Computed values

Y2Hf2O5Se2 in I4/mmm, #139 by DFT (r2SCAN) → electronic dielectric constant 5.24, ε_ion 10.3, refractive index 2.29, birefringence Δn 0.101, below-gap reflectance 0.154, electronic polarizability volume 26.5 Å³ per formula unit
Zn2MnWN4 in I-42m, #121 by hybrid DFT (HSE06) → electronic dielectric constant 6.38, refractive index 2.53, birefringence Δn 0.062, below-gap reflectance 0.187, electronic polarizability volume 15.2 Å³ per formula unit
anti-bixbyite Mg3P2 by hybrid DFT (HSE06) → electronic dielectric constant 6.38, refractive index 2.53, birefringence Δn 0.000, below-gap reflectance 0.187, electronic polarizability volume 16.6 Å³ per formula unit
MgZn2N2 in P-3m1 by DFT (r2SCAN) → electronic dielectric constant 7.22, ε_ion 24.3, refractive index 2.69, birefringence Δn 0.109, below-gap reflectance 0.209, electronic polarizability volume 8.75 Å³ per formula unit
Ta3AsP6O24 in R3, #146 by hybrid DFT (HSE06) → electronic dielectric constant 3.07, refractive index 1.75, birefringence Δn 0.025, below-gap reflectance 0.074, electronic polarizability volume 47.0 Å³ per formula unit
monoclinic Ag3VO4 by DFT (r2SCAN) → electronic dielectric constant 5.70, ε_ion 4.72, refractive index 2.39, birefringence Δn 0.141, below-gap reflectance 0.168, electronic polarizability volume 16.9 Å³ per formula unit
Hf2N2Se in P63/mmc, #194 by DFT (r2SCAN) → electronic dielectric constant 8.58, ε_ion 12.5, refractive index 2.93, birefringence Δn 0.118, below-gap reflectance 0.241, electronic polarizability volume 12.8 Å³ per formula unit
Lu2NiMnO6 in P21/c, #14 by hybrid DFT (HSE06) → electronic dielectric constant 5.30, refractive index 2.30, birefringence Δn 0.060, below-gap reflectance 0.156, electronic polarizability volume 14.8 Å³ per formula unit
CsNbWO6 in Cc by DFT (r2SCAN) → electronic dielectric constant 4.61, lowest Γ-point optical vibrational wavenumber 40 cm^-1, maximum zone-center phonon frequency with LO-TO splitting 968 cm^-1, average polar-mode frequency ⟨ω⟩ 93 cm^-1
Ba5P2OS in Cmc21, #36 by r²SCAN and r²SCAN+rVV10 → electronic dielectric constant 6.64, ε_ion 16.4, refractive index 2.58, birefringence Δn 0.080, below-gap reflectance 0.194, electronic polarizability volume 43.8 Å³ per formula unit
MnAlSi in Pnma by hybrid DFT (HSE06) → electronic dielectric constant 16.8, refractive index 4.10, birefringence Δn 0.047, below-gap reflectance 0.369, electronic polarizability volume 7.13 Å³ per formula unit
KHo(CO3)2 in C2/c, #15 by DFT (r2SCAN) → electronic dielectric constant 2.69, ε_ion 4.86, refractive index 1.64, birefringence Δn 0.124, below-gap reflectance 0.059, electronic polarizability volume 11.0 Å³ per formula unit
Cu2MnGeS4 in I-42m, #121 by hybrid DFT (HSE06) → electronic dielectric constant 6.56, refractive index 2.56, birefringence Δn 0.072, below-gap reflectance 0.192, electronic polarizability volume 23.5 Å³ per formula unit
CuTaO3F in P-1, #2 by hybrid DFT (HSE06) → electronic dielectric constant 3.70, refractive index 1.92, birefringence Δn 0.204, below-gap reflectance 0.100, electronic polarizability volume 8.47 Å³ per formula unit
FeInCrF6 in C2 by r²SCAN+U and HSE06 (remark: has imaginary modes) → electronic dielectric constant 2.57, refractive index 1.60, birefringence Δn 0.012, below-gap reflectance 0.054, electronic polarizability volume 12.1 Å³ per formula unit, wavenumber of the highest-lying longitudinal polar phonon 577 cm^-1
Ni(C2H8N2)(C2O4) in C2/m, #12 by hybrid DFT (HSE06) → electronic dielectric constant 2.67, refractive index 1.63, birefringence Δn 0.182, below-gap reflectance 0.058, electronic polarizability volume 13.4 Å³ per formula unit
SiS in Cmc21, #36 by r²SCAN and r²SCAN+rVV10 → electronic dielectric constant 7.10, ε_ion 2.36, refractive index 2.66, birefringence Δn 0.985, below-gap reflectance 0.206, electronic polarizability volume 7.09 Å³ per formula unit
SrFe2(PO4)2 in P21/c, #14 by hybrid DFT (HSE06) → electronic dielectric constant 2.93, refractive index 1.71, birefringence Δn 0.029, below-gap reflectance 0.069, electronic polarizability volume 15.0 Å³ per formula unit
Ag2AsPS4 in P1, #1 by r²SCAN and r²SCAN+rVV10 → electronic dielectric constant 6.85, ε_ion 2.00, refractive index 2.62, birefringence Δn 0.370, below-gap reflectance 0.200, electronic polarizability volume 28.8 Å³ per formula unit
CaSc2O4 in Pnma, #62 by DFT (r2SCAN) → electronic dielectric constant 4.21, lowest optic-mode frequency ω_opt,min 106 cm^-1, maximum zone-center phonon frequency with LO-TO splitting 716 cm^-1, polar coupling factor 1/ε(∞) − 1/ε(0) 0.1876
Sr6MgRu2O12 in C2/m, #12 by hybrid DFT (HSE06) → electronic dielectric constant 4.65, refractive index 2.16, birefringence Δn 0.112, below-gap reflectance 0.134, electronic polarizability volume 37.8 Å³ per formula unit
La2ScTiS6 in P21/c, #14 by hybrid DFT (HSE06) → electronic dielectric constant 7.15, refractive index 2.67, birefringence Δn 0.076, below-gap reflectance 0.208, electronic polarizability volume 35.6 Å³ per formula unit
SrMgP3O2N5 in P21/c, #14 by DFT (r2SCAN) → electronic dielectric constant 3.56, ε_ion 6.30, refractive index 1.89, birefringence Δn 0.056, below-gap reflectance 0.094, electronic polarizability volume 15.5 Å³ per formula unit
Cu3P11 in Cm, #8 by DFT (r2SCAN) → electronic dielectric constant 12.5, ε_ion 0.37, refractive index 3.53, birefringence Δn 0.088, below-gap reflectance 0.312, electronic polarizability volume 47.7 Å³ per formula unit